DFT-r2SCAN gives hexagonal LaSiO3F [No. 190] a highest polar LO phonon frequency of 1142 cm^-1. DFT-r2SCAN predicts that NaScP2O7 [P21/c] has a highest polar LO phonon frequency of 1281 cm^-1.